Calculated properties

cerussite (PbCO3) by r²SCAN => c-axis hole mass m_h,c 1.3 m_e, m*_h,b 1.7 m_e, effective hole mass parallel to a 4.7 m_e
InB5P6 (space group No. 146) by r²SCAN => ΔE_f -0.20 eV per atom
Sr3Ca7Ga4 (space group C2/m) by r²SCAN => Drude plasma energy ħΩ_p 1.25 eV, root-mean-square Fermi velocity 1.95 ×10⁵ m/s, product of resistivity and mean free path 67.8 ×10⁻¹⁶ Ω m², smallest principal plasma frequency 1.09 eV, highest plasma frequency ω_p in any direction 1.34 eV, ρλ along the most favorable axis 60.6 ×10⁻¹⁶ Ω m²
La2S2Se (space group No. 71) by r²SCAN => reciprocal of the direction-averaged inverse hole effective mass 0.686 m_e, Hill-averaged shear modulus G_H 16.30 GPa, modulus of elasticity (Hill average) 44.08 GPa, Voigt-Reuss-Hill Poisson ratio ν_VRH 0.352, speed of sound (longitudinal, polycrystalline) 4.125 km s⁻¹
BeZnS2 (space group No. 8) by PBEsol => reciprocal of the direction-averaged inverse hole effective mass 0.472 m_e, Hill-averaged shear modulus G_H 47.24 GPa, modulus of elasticity (Hill average) 120.0 GPa, Voigt-Reuss-Hill Poisson ratio ν_VRH 0.271, speed of sound (longitudinal, polycrystalline) 6.569 km s⁻¹, S-wave velocity of the polycrystalline material 3.685 km s⁻¹
Sr8As5Br (space group I-4) by r²SCAN+rVV10 => ΔE_hull 0.0 meV atom⁻¹, cohesive energy (E_coh) 3.83 eV per atom, crystal density 4.55 g/cm3
Sr2Ag3InGa4 (space group No. 115) by r²SCAN => real part of the relative permittivity at 633 nm -9.9, imaginary relative permittivity (2nk) at 633 nm 13
MgMnBr4 (space group No. 10) by r²SCAN+U+rVV10 => valence band DOS mass 4.4 m_e, N_v at 300 K 2.3e+20 per cm³, spacing between the uppermost valence band and the next one of like spin 0.02 eV